{"formula": "Li2BeSiTe4", "sg": "#82", "case": "T/K = 300", "xc": "r²SCAN+rVV10", "cutoff frequency for 50% of the phonon heat transport in 100 nm grains [cm^-1]": 45, "cutoff frequency for 90% of the phonon heat transport in 100 nm grains [cm^-1]": 93}
{"formula": "FrRb3Te2", "sg": "#115", "case": "Vac_Te[0], pure-element reservoirs, 24-atom supercell", "xc": "LDA", "remark": "doubtful: it includes the strain energy of another functional's geometry", "formation energy E_f [eV]": 3.26}